Computed values

| formula | space group | functional | result |
|---|---|---|---|
| Pu(BF4)3 | P63/m, hexagonal | r2SCAN shifted to the HSE06 gap | static index of refraction (electronic only) 1.39; high-frequency relative permittivity 1.93; n at 589 nm 1.39; long-wavelength Δn 0.004; 589 nm birefringence 0.004; Abbe number 110 |
| Cs2RbF3 | I4/mmm, tetragonal | r2SCAN shifted to the HSE06 gap | static index of refraction (electronic only) 1.49; high-frequency relative permittivity 2.23; n at 589 nm 1.50; long-wavelength Δn 0.000; 589 nm birefringence 0.000; Abbe number 79 |
| C12H15Br3 | P-1, triclinic | r2SCAN+rVV10 shifted to the HSE06 gap | static index of refraction (electronic only) 1.83; high-frequency relative permittivity 3.35; n at 589 nm 1.88; long-wavelength Δn 0.162; 589 nm birefringence 0.200; Abbe number 20 |
| Sn2IF3 | Cmcm, orthorhombic | r2SCAN shifted to the HSE06 gap | static index of refraction (electronic only) 2.15; high-frequency relative permittivity 4.60; n at 589 nm 2.27; long-wavelength Δn 0.140; 589 nm birefringence 0.189; Abbe number 12 |
| CaYAl3O7 | P21, monoclinic | r2SCAN shifted to the HSE06 gap | static index of refraction (electronic only) 1.71; high-frequency relative permittivity 2.93; n at 589 nm 1.73; long-wavelength Δn 0.012; 589 nm birefringence 0.014; Abbe number 55 |
| Li2PbGeSe4 | Cm, monoclinic | r2SCAN shifted to the HSE06 gap + spin-orbit coupling | static index of refraction (electronic only) 2.78; high-frequency relative permittivity 7.72; n at 589 nm 3.34; long-wavelength Δn 0.115; 589 nm birefringence 0.378; absorption threshold for vertical transitions at α = 1 μm⁻¹ 2.01 eV |
| K3DyY2Se6 | C2/m, monoclinic | r2SCAN+rVV10 shifted to the HSE06 gap | static index of refraction (electronic only) 2.27; high-frequency relative permittivity 5.13; n at 589 nm 2.40; long-wavelength Δn 0.116; 589 nm birefringence 0.159; Abbe number 12 |
| Sn2SeS3 | R-3m, rhombohedral | r2SCAN+rVV10 shifted to the HSE06 gap | static index of refraction (electronic only) 2.67; high-frequency relative permittivity 7.12; n at 589 nm 2.89; long-wavelength Δn 0.162; 589 nm birefringence 0.186; absorption threshold for vertical transitions at α = 1 μm⁻¹ 2.34 eV |
| KLaSiTe4 | P21, monoclinic | r2SCAN+rVV10 shifted to the HSE06 gap | static index of refraction (electronic only) 2.62; high-frequency relative permittivity 6.86; n at 589 nm 3.00; long-wavelength Δn 0.152; 589 nm birefringence 0.342; absorption threshold for vertical transitions at α = 1 μm⁻¹ 2.16 eV |
| LiCaPaF8 | I-4, tetragonal | r2SCAN shifted to the HSE06 gap | static index of refraction (electronic only) 1.53; high-frequency relative permittivity 2.35; n at 589 nm 1.55; long-wavelength Δn 0.034; 589 nm birefringence 0.036; Abbe number 57 |
| RbLaZnBr6 | P-31c, trigonal | r2SCAN+rVV10 shifted to the HSE06 gap | static index of refraction (electronic only) 1.79; high-frequency relative permittivity 3.22; n at 589 nm 1.83; long-wavelength Δn 0.041; 589 nm birefringence 0.049; Abbe number 28 |
| PdO2 | Pnnm, orthorhombic | r2SCAN shifted to the HSE06 gap | static index of refraction (electronic only) 3.84; high-frequency relative permittivity 14.7; n at 589 nm 7.85; long-wavelength Δn 0.140; 589 nm birefringence 0.914; absorption threshold for vertical transitions at α = 1 μm⁻¹ 1.87 eV |